Calculated properties

| compound | symmetry | system | theory | S (300 K, doping 1e+18 cm⁻³) [μV K⁻¹] | S (300 K, doping 1e+19 cm⁻³) [μV K⁻¹] | S (300 K, doping 1e+20 cm⁻³) [μV K⁻¹] | S (300 K, doping 1e+21 cm⁻³) [μV K⁻¹] |
|---|---|---|---|---|---|---|---|
| KSb(PO4)2 | R-3, No. 148 | hole carriers | r²SCAN+SOC | 725 | 527 | 332 | 156 |